Crystal & Space group & System & Theory & κ_ph [W/m-K] & Lattice thermal conductivity κ_l in the absence of isotopic disorder [W/m-K] & Lattice thermal conductivity κ_L for 100 nm grains [W/m-K] & Lattice thermal diffusivity [mm²/s] & C_V per unit volume [MJ/(m³ K)] & Specific-heat-weighted anharmonic phonon linewidth in percent of frequency \\
\hline
Cu4CoGe2S7 & No. 5 & at 300 K & r2SCAN & 7.9 & 7.9 & 3.1 & 3.9 & 2.05 & 2.7 \\